Computed values

formula	method	remark	result	measured
GdScO3(001)/BAs(110) heterojunction	r²SCAN+rVV10 with HSE06 band edges	4f levels left out	valence band offset ΔE_v (positive if lower in BAs) -4.53 eV; conduction band offset ΔE_c (positive if lower in BAs) -0.00421 eV	-
R-3m GeSb2Te4(0001) on P42/nmc HgI2(001)	r²SCAN+rVV10 with HSE06 band edges	-	valence band offset ΔE_v (positive if lower in HgI2) 1.51 eV	-
CdCN2(11-20)/ThSiO4(100) heterojunction, fit 2	r²SCAN+rVV10 with HSE06 band edges	-	valence band offset ΔE_v (positive if lower in ThSiO4) 2.00 eV; conduction band offset ΔE_c (positive if lower in ThSiO4) -1.21 eV	-
CdTe(110)/Ba2ZnN2(110) heterojunction, fit 2	r²SCAN+rVV10 with HSE06 band edges	-	valence band offset ΔE_v (positive if lower in Ba2ZnN2) -0.139 eV; conduction band offset ΔE_c (positive if lower in Ba2ZnN2) -0.0317 eV	-
BaMg2Bi2(0001)/Mg2V2O7(001) heterojunction	r²SCAN+rVV10 with HSE06 band edges	-	valence band offset ΔE_v (positive if lower in Mg2V2O7) 4.14 eV; conduction band offset ΔE_c (positive if lower in Mg2V2O7) 0.49 eV	-
CdSnP2(100)/cubic CdS(100) heterojunction, fit 2	r²SCAN+rVV10 with dielectric-dependent hybrid r²SCAN band edges	not checked against measurements	valence band offset ΔE_v (positive if lower in CdS) 1.58 eV; conduction band offset ΔE_c (positive if lower in CdS) 0.26 eV	-
t-ZrO2(100)/AlF3(01-12) heterojunction	r²SCAN+rVV10 with HSE06 band edges	-	valence band offset ΔE_v (positive if lower in AlF3) 7.24 eV; conduction band offset ΔE_c (positive if lower in AlF3) 2.18 eV	-
CuAlTe2(110)/AlInAs2(100) [zincblende (110)] heterojunction, fit 3	HSE06	this method missed its lab check	valence band offset ΔE_v (positive if lower in AlInAs2) 0.18 eV; conduction band offset ΔE_c (positive if lower in AlInAs2) 0.88 eV	-
BaS(100)/Ca4Bi2O(001) heterojunction	r²SCAN+rVV10 with HSE06 band edges	-	valence band offset ΔE_v (positive if lower in Ca4Bi2O) -3.23 eV; conduction band offset ΔE_c (positive if lower in Ca4Bi2O) -1.09 eV	-
cubic ZrO2(111)/cubic HfO2(111) heterojunction	r²SCAN+rVV10 with HSE06 band edges	-	valence band offset ΔE_v (positive if lower in HfO2) -0.135 eV; conduction band offset ΔE_c (positive if lower in HfO2) -0.571 eV	-
hexagonal MoS2(0001)/cubic GaN(111)A heterojunction	r²SCAN+rVV10 with HSE06 band edges	-	valence band offset ΔE_v (positive if lower in GaN) 1.91 eV; conduction band offset ΔE_c (positive if lower in GaN) 0.35 eV	-
BaMg2P2(10-11)/Cu2ZnSiTe4(001) heterojunction	r²SCAN+rVV10 with HSE06 band edges	-	valence band offset ΔE_v (positive if lower in Cu2ZnSiTe4) -0.106 eV; conduction band offset ΔE_c (positive if lower in Cu2ZnSiTe4) 0.772 eV	-
BaCu2Se2(101)/MgI2(0001) heterojunction	r²SCAN+rVV10 with HSE06 band edges	-	valence band offset ΔE_v (positive if lower in MgI2) 2.10 eV; conduction band offset ΔE_c (positive if lower in MgI2) -0.346 eV	-
MgTe(10-10)/CsHgF3(100) heterojunction	r²SCAN+rVV10 with HSE06 band edges	-	valence band offset ΔE_v (positive if lower in CsHgF3) 1.58 eV; conduction band offset ΔE_c (positive if lower in CsHgF3) 2.36 eV	-
K2S(110)/RbHoSe2(0001) heterojunction, fit 2	r²SCAN+rVV10 with HSE06 band edges	4f levels left out	valence band offset ΔE_v (positive if lower in RbHoSe2) -0.853 eV; conduction band offset ΔE_c (positive if lower in RbHoSe2) -0.0617 eV	-
ScAlO3(100)/trigonal SiO2(10-11) heterojunction, fit 2	r²SCAN+rVV10 with HSE06 band edges	-	valence band offset ΔE_v (positive if lower in SiO2) 0.608 eV; conduction band offset ΔE_c (positive if lower in SiO2) -0.720 eV	-
Ga3PO7(11-20)/SiC(100) [F-43m] heterojunction	r²SCAN+rVV10 with HSE06 band edges	-	valence band offset ΔE_v (positive if lower in SiC) -2.67 eV; conduction band offset ΔE_c (positive if lower in SiC) 0.58 eV	-
ScTaO4(110)/BaSnO3(110) heterojunction	r²SCAN+rVV10 with HSE06 band edges	-	valence band offset ΔE_v (positive if lower in BaSnO3) -0.568 eV; conduction band offset ΔE_c (positive if lower in BaSnO3) 2.64 eV	-
I4/mmm Th2N2Te(101) on Pnma GeSe(100)	r²SCAN+rVV10 with HSE06 band edges	-	valence band offset ΔE_v (positive if lower in GeSe) 0.08 eV; conduction band offset ΔE_c (positive if lower in GeSe) 0.80 eV	-
Si(110)/CuInS2(110) heterojunction	r²SCAN+rVV10 with HSE06 band edges	-	valence band offset ΔE_v (positive if lower in CuInS2) 0.42 eV	the interface of Si with CuInS2: valence band offset 0.08 eV (in size, core-level XPS)
I-42d CdSnAs2(110) on P-4m2 InGaSb2(112) [zincblende (110)], fit 2	HSE06	not checked against measurements	valence band offset ΔE_v (positive if lower in InGaSb2) -0.60 eV; conduction band offset ΔE_c (positive if lower in InGaSb2) -0.52 eV	-
SnWO4(010)/ZnSnF6(01-12) heterojunction	r²SCAN+rVV10 with HSE06 band edges	-	valence band offset ΔE_v (positive if lower in ZnSnF6) 4.49 eV; conduction band offset ΔE_c (positive if lower in ZnSnF6) -0.06 eV	-
GdScO3(001)/SrTiO3(110) heterojunction, fit 2	r²SCAN+rVV10 with HSE06 band edges	4f levels left out	valence band offset ΔE_v (positive if lower in SrTiO3) 0.203 eV; conduction band offset ΔE_c (positive if lower in SrTiO3) 3.15 eV	-
CaSe(100)/Zn2SnO4(010) [spinel (110)] heterojunction	r²SCAN+rVV10 with HSE06 band edges	-	valence band offset ΔE_v (positive if lower in Zn2SnO4) 1.61 eV; conduction band offset ΔE_c (positive if lower in Zn2SnO4) 1.64 eV	-